We ran r²SCAN on Nd<sub>3</sub>CuSiS<sub>7</sub> [P6<sub>3</sub>] and found that its volume is 21.7 Å³ per atom.
When the Y-Co-Rh compound Y<sub>4</sub>CoRh<sub>3</sub> [P4/mmm] is calculated with r²SCAN, the states at the Fermi level per eV per atom of its element (Y 4d) is 0.30, the states at the Fermi level per eV per atom of its element (Co 3d) is 0.17 and the states at the Fermi level per eV per atom of its element (Rh 4d) is 0.29.
We ran r²SCAN on the lanthanum ruthenium aluminum boride LaRu<sub>2</sub>Al<sub>2</sub>B [P4/mmm] and found that its field gradient Vzz (La) is -15.0 ×10²¹ V/m², its field gradient's asymmetry (La) is 0.00, its quadrupole coupling size (La) is 74.6 MHz, its highest NQR line (La) is 16.0 MHz, its field gradient Vzz (Ru) is -5.60 ×10²¹ V/m² and its field gradient's asymmetry (Ru) is 0.62.
We ran r2SCAN with HSE06 band edges on a Ga monovacancy (V<sub>Ga</sub>) in wurtzite GaP [P6<sub>3</sub>mc] (remark: further charges may be stable) and found that its transition level above valence band (+1/-2) is 0.76 eV, its transition level below conduction band (+1/-2) is 1.40 eV, its transition level above valence band (-2/-3) is 1.21 eV and its transition level below conduction band (-2/-3) is 0.95 eV.
When the La-Rh-Pt-Ga compound La<sub>2</sub>Rh<sub>3</sub>PtGa<sub>4</sub> [P-4m2] is calculated with r²SCAN, the interband ε2 (0.5 eV) is 70, the interband ε2 (0.75 eV) is 64, the interband ε2 (1 eV) is 41, the interband ε2 (1.25 eV) is 26, the interband ε2 (1.5 eV) is 21 and the interband ε2 (2 eV) is 16.
When the gadolinium tungsten oxide Gd<sub>2</sub>W<sub>2</sub>O<sub>9</sub> [P-1] is calculated with r²SCAN, the nearest neighbours (W–O) is 1.79 Å and the nearest neighbours (Gd–O) is 2.33 Å.
When the In-Sn-Bi compound InSnBi [R3m] is calculated with HSE, the theoretical band gap is 0.00 eV.
We ran LDA on the manganese germanide Mn<sub>2</sub>Ge [P6<sub>3</sub>/mmc] (+1% (0001) biaxial strain, out-of-plane dimension fixed) and found that its density of states within about 0.2 eV of the Fermi level is 0.998 states/eV per atom, its spin polarisation near the Fermi level is -28.18 % and its largest spin moment on one atom is 2.724 μB.
We ran r²SCAN on the strontium erbium sulfide SrEr<sub>2</sub>S<sub>4</sub> [Pnma] and found that its strongest infrared line is 189 cm-1, its strongest infrared line's intensity is 1123 km/mol, its total infrared intensity is 3187 km/mol and its highest polar longitudinal frequency is 354 cm-1.
When the titanium selenide Ti<sub>2</sub>Se<sub>3</sub> [R-3c] is calculated with r²SCAN, the energy of formation is -1.31 eV per atom.
When a neutral Al vacancy (4-fold site) in Sr2Au4Al3Ge [P-4m2] (40-atom cell, from the pure elements) is calculated with GGA-PBEsol, the defect formation energy is 0.77 eV.
When CaGa<sub>2</sub>(SeO<sub>3</sub>)<sub>4</sub> [P-1] is calculated with r²SCAN, the energy above hull is 0.0 meV/atom, the cohesive energy is 4.20 eV/atom and the density is 4.55 g/cm³.
When K2NaTiF6 [Immm] is calculated with r2SCAN+U, the effective density of valence states at 300 K is 8.1e+20 per cm³.
When LiZnCo<sub>4</sub>Mo<sub>2</sub>N<sub>8</sub> [P-42m] is calculated with r²SCAN, the volume is 11.4 Å³ per atom.
We ran AM05 on the Zr-Cr-Mn compound ZrCr<sub>2</sub>Mn [F-43m] and found that its theoretical band gap is 0.00 eV.
We ran r²SCAN on GaAl5 [Cmmm] (remark: metallic, and in good metals electrons carry most of the heat) and found that its electronic thermal conductivity by Wiedemann Franz at 300 K is 220 W/(m K), its bulk over shear modulus is 2.89, its longitudinal sound speed is 6.00 km/s, its transverse sound speed is 2.92 km/s, its mean sound speed is 3.28 km/s, its Debye temperature is 387 K and its minimum lattice thermal conductivity is 1.0 W/(m K).
When Al<sub>2</sub>Te<sub>2</sub>S [Cc] is calculated with r2SCAN+rVV10, the net moment is 0.00 μB per atom.
When the nickel ruthenium phosphide NiRu<sub>3</sub>P<sub>8</sub> [P2/m] is calculated with r²SCAN, the states at the Fermi level is 0.31 per eV per atom.
We ran r²SCAN on La4Ag3 [I4/mmm] and found that its bulk modulus is 37 GPa.
When the strontium platinum gallium germanide SrPt<sub>2</sub>GaGe [P4/nmm] is calculated with r²SCAN, the permittivity at 633 nm (ε1) is -11 and the permittivity at 633 nm (ε2) is 14.
When the Zr-Co-Ir compound Zr<sub>4</sub>Co<sub>3</sub>Ir [Pmmm] is calculated with r²SCAN (remark: metallic, and in good metals electrons carry most of the heat), the bulk over shear modulus is 2.35, the longitudinal sound speed is 5.13 km/s, the transverse sound speed is 2.68 km/s, the mean sound speed is 2.99 km/s, the Debye temperature is 347 K and the minimum lattice thermal conductivity is 0.88 W/(m K).
We ran r2SCAN+rVV10 with HSE06 band edges on the cubic PtIn<sub>2</sub>(110)/monoclinic Cu<sub>2</sub>SiS<sub>3</sub>(010) interface (remark: this method failed a lab check: a barrier's change between two metals on one substrate) and found that its electron barrier is 1.44 eV and its hole barrier is 1.07 eV.
We ran HSE on a complex of a C-on-O substitution and a W-on-In substitution (C<sub>O</sub>–W<sub>In</sub>) in bixbyite In<sub>2</sub>O<sub>3</sub> (remark: C_O–W_In(+6) has rearranged away from the named sites; the host may rearrange around C_O–W_In(+6); C_O–W_In(+6) may not be converged; the host may rearrange around C_O(+4); a level of C_O–W_In may be missing) and found that its binding energy (positive if they attract) (C_O(+4) + W_In(+3) + e⁻ → C_O–W_In(+6)) is -2.35 eV.
We ran r2SCAN+rVV10 on C<sub>7</sub>H<sub>7</sub>NO<sub>3</sub> [P-1] and found that its electron mass (at 26° from the normal to the bc plane) is 1.2 m_e, its electron mass (at 13° from [110]) is 3.1 m_e and its electron mass (at 8° from the normal to the ab plane) is 32 m_e.
We ran r²SCAN on the barium palladium germanide Ba<sub>3</sub>Pd<sub>2</sub>Ge<sub>4</sub> [C2/m] and found that its plasma frequency is 3.00 eV, its rms Fermi velocity is 4.96 ×10⁵ m/s, its resistivity times mean free path is 31.2 ×10⁻¹⁶ Ω m², its lowest plasma frequency is 0.86 eV, its highest plasma frequency is 4.02 eV and its resistivity times mean free path along best axis is 16.8 ×10⁻¹⁶ Ω m².
We ran r²SCAN on the lithium zinc hafnium oxide Li<sub>2</sub>ZnHfO<sub>4</sub> [I-4m2] and found that its electron mass (in the ab plane) is 0.42 m_e and its electron mass (along c) is 47 m_e.
We ran r2SCAN+rVV10 on Hg5TeSe4 [P3m1] and found that its electrons per atom (filled shells, Se 4p) is 4.9 and its band centre from the Fermi level (filled shells, Se 4p) is -2.98 eV.
When Rb<sub>5</sub>Li<sub>6</sub>B<sub>11</sub>O<sub>22</sub> [C2] (geometry optimized with r2SCAN) is calculated with PBEsol-1/2, the theoretical band gap is 7.73 eV.
We ran r²SCAN on the Sr-La-Cu compound SrLaCu<sub>10</sub> [Pmmm] and found that its theoretical band gap is 0.00 eV.
We ran r2SCAN+rVV10 shifted to the HSE06 gap on Sr<sub>3</sub>AsN [Imma] and found that its theoretical onset above band gap is 0.30 eV, its onset of direct absorption at 10 per μm is 2.68 eV, its direct absorption at 589 nm is 2.8 per μm and its efficiency of an ideal solar cell 0.5 μm thick by direct absorption is 24.3 %.
When a complex of a Mg-on-Zr substitution and a Sr-on-Zr substitution (Mg<sub>Zr</sub>–Sr<sub>Zr</sub>) in baddeleyite (ZrO<sub>2</sub>) is calculated with HSE (remark: the host may rearrange around Mg_Zr–Sr_Zr(-2)), the binding energy (positive if they attract) (Mg_Zr(0) + Sr_Zr(-2) → Mg_Zr–Sr_Zr(-2)) is 1.22 eV.
We ran r2SCAN+U on the iron titanium oxide Fe<sub>2</sub>Ti<sub>2</sub>O<sub>7</sub> [Cc] and found that its theoretical least direct gap is 2.53 eV.